DFT results

With PBEsol, we obtain for Sr<sub>3</sub>PbHf<sub>2</sub>O<sub>9</sub> in P-3m1 an Im(ñ) at 193 nm of 1.658.
With r2SCAN, we obtain for Sn<sub>2</sub>GePb<sub>5</sub> in Pm a D(E) averaged from about 0.2 eV below to about 0.2 eV above E<sub>F</sub> of 0.182 states/eV per atom, a Voigt–Reuss–Hill shear modulus of 13.89 GPa, a VRH-averaged elastic modulus E of 36.70 GPa, a ν<sub>H</sub> of 0.322, a v<sub>L</sub> (polycrystal) of 2.672 km s⁻¹ and a polycrystalline transverse sound velocity of 1.370 km s⁻¹.
Calculations on Al<sub>2</sub>SbAs in P-4m2 with HSE06 yield an ε<sub>∞</sub> of 9.21, an index of refraction of 3.03, an optical birefringence of 0.030, a R (below E<sub>g</sub>) of 0.254 and an electronic polarizability of 18.1 Å³ per formula unit.
Calculations on V<sub>3</sub>Mo<sub>3</sub>Sn<sub>2</sub> in R-3 with r2SCAN yield an average volume per atom of 15.7 Å³ per atom.